First-principles data

Compound, Space group, System, Functional, Result
Sr3CoIrO6 (strontium cobalt iridium oxide), No. 167, -, r2SCAN, "sizes of spin moments (with spin-orbit coupling, Co) 2.62 μB; net spin moment (with spin-orbit coupling) 3.77 μB per formula unit"
LaPaC2 (lanthanum protactinium carbide), No. 166, (01-18) face, r2SCAN, surface energy 1.2 J/m²